CaCo₆NaNbSb₈Ti₃V₂ (Pm) by r²SCAN -> maximum local magnetic moment 0.69 Bohr magnetons, μ_0M 0.00 T, magnitude of the spin polarization at the Fermi level 27 %
CrGe₂V (Pbam) by r²SCAN (remark: the magnetic order is undecided) -> maximum local magnetic moment 2.35 Bohr magnetons, μ_0M 0.00 T, magnitude of the spin polarization at the Fermi level 0.00 %
schafarzikite (FeO₄Sb₂) by r2SCAN+U+rVV10 -> maximum local magnetic moment 3.46 Bohr magnetons, μ_0M 0.00 T, energy change from FM to the most stable non-FM ordering -18 meV per magnetic atom; vs measured: ordered moment 3.8 μB (for Fe, 4.2 K)
CaHN₃Zr₃ (Pm-3m) by r²SCAN (remark: the magnetic order is undecided) -> maximum local magnetic moment 0.13 Bohr magnetons, μ_0M 0.12 T, magnitude of the spin polarization at the Fermi level 11 %, energy change from FM to the most stable non-FM ordering 2 meV per magnetic atom